Compound; Symmetry; Method; Result
tetragonal ZnNi₁₄V; P4/mmm, no. 123; r2SCAN meta-GGA; "mean atoms-in-molecules (AIM) basin volume for V 9.1 Å^3; mean atoms-in-molecules (AIM) basin volume for Ni 10.9 Å^3; mean atoms-in-molecules (AIM) basin volume for Zn 10.2 Å^3"
C6H18O6P3RuS6; C2/c; r2SCAN+rVV10; "mean atoms-in-molecules (AIM) basin volume for Ru 14.2 Å^3; mean atoms-in-molecules (AIM) basin volume for H 6.6 Å^3; mean atoms-in-molecules (AIM) basin volume for C 9.1 Å^3; mean atoms-in-molecules (AIM) basin volume for P 6.3 Å^3; mean atoms-in-molecules (AIM) basin volume for O 14.6 Å^3; mean atoms-in-molecules (AIM) basin volume for S 29.3 Å^3"